Simulation summary

Crystal & Symmetry & Method & Result \\
\hline
GaMg$_{2}$AgSe$_{4}$ & I$\bar{4}$2m & PET-OMAD-S (machine-learned potential) & unit cell volume (Z = 2) 403.2 Å³; volume per atom 25.20 Å³ \\
SnSSe & C2/m & CHGNet 0.3.0+D3(BJ) (machine-learned potential) & unit cell volume 282.3 Å³; number of formula units Z 4; volume per atom 23.53 Å³ \\
AlPd$_{12}$Ti$_{3}$ & P4/mmm & r2SCAN meta-GGA & unit cell volume 235.0 Å³; number of atoms in the cell 16 \\
yttrium dicarbide & Fmmm & DFT (PBEsol) & unit cell volume 161.5 Å³; number of atoms in the cell 12 \\
RhMoVTa & F$\bar{4}$3m & r2SCAN meta-GGA & unit cell volume (Z = 4) 241.2 Å³ \\
Pt$_{7}$CoFe & P312 & r2SCAN meta-GGA & unit cell volume (9 atoms) 132.1 Å³ \\
In$_{3}$Rh$_{4}$Ca & P4/mmm & r2SCAN meta-GGA & unit cell volume (Z = 1) 136.1 Å³; volume per atom 17.01 Å³ \\
AgAuSr$_{2}$ & P4/mmm & HISS & unit cell volume (Z = 1) 120.4 Å³ \\
Co$_{8}$Ge & I4/mmm & r2SCAN meta-GGA & unit cell volume (Z = 2) 200.6 Å³ \\
CrTe2 & P3m1 & r2SCAN+rVV10 & unit cell volume (Z = 8) 621.6 Å³; volume per atom 25.90 Å³ \\
ZrHf$_{3}$C$_{2}$N$_{2}$ & C2/m & PET-OMAD-S (machine-learned potential) & unit cell volume 190.8 Å³; number of formula units Z 2 \\
Ag$_{2}$BaS$_{2}$ & P$\bar{3}$m1 & r2SCAN meta-GGA & unit cell volume (Z = 1) 120.6 Å³; volume per atom 24.11 Å³ \\
Li$_{2}$RbPBr$_{6}$ & R$\bar{3}$ & DFT-LDA & unit cell volume (hexagonal axes, 30 atoms) 860.9 Å³; volume per atom 28.70 Å³ \\
ordered MoSe$_{0.5}$Te$_{1.5}$ & P3m1 & rVV10 & unit cell volume (6 atoms) 151.1 Å³ \\
TbBiO2Cl2 & P4/nmm & r2SCAN+rVV10 & unit cell volume (Z = 2) 211.6 Å³; volume per atom 17.63 Å³ \\
PdRh$_{4}$La$_{7}$ & Cm & r2SCAN meta-GGA & unit cell volume 676.3 Å³; number of formula units Z 2 \\
TaVCSe$_{2}$ & P3m1 & r2SCAN+D3(BJ) & unit cell volume (5 atoms) 79.86 Å³ \\
Heusler SnNi$_{2}$Mg & - & SCAN & unit cell volume (Z = 4) 224.1 Å³ \\
cobalt phosphosulfide & Pmn2$_{1}$ & PET-OMat-S (machine-learned potential) & unit cell volume (6 atoms) 81.58 Å³ \\
Hf6Ta4AlGaC4 & Cm & DFT (PBEsol) & unit cell volume 503.8 Å³; number of formula units Z 2 \\
Al$_{3}$Fe$_{2}$Si & Fd$\bar{3}$m & r2SCAN meta-GGA & unit cell volume (96 atoms) 1235 Å³ \\
W$_{2}$Nb$_{4}$Si$_{3}$Ge & Immm & DFT (PBEsol) & unit cell volume 610.8 Å³; number of atoms in the cell 40 \\
half-Heusler lithium zinc phosphide & - & WC & unit cell volume (Z = 4) 186.0 Å³ \\
Zr$_{3}$Li & P6$_{3}$/mmc & r2SCAN meta-GGA & unit cell volume 170.7 Å³; number of atoms in the cell 8 \\